First-principles data

Formula  Space group  Method  Remark  Result
hexagonal Ga1 Pt2 V1  P6₃/mmc, hexagonal  PBEsol+DMFT  -  electronic heat capacity coefficient γ 18.460 mJ/(mol K²)
amorphous 61.5SnO₂-18.3Ga₂O₃-20.1WO₃ (mol%)  -  r2SCAN+rVV10  a learned potential made the glass  vibrational entropy at 300 K 2.33 k_B per atom; zero-point energy 71.5 meV/atom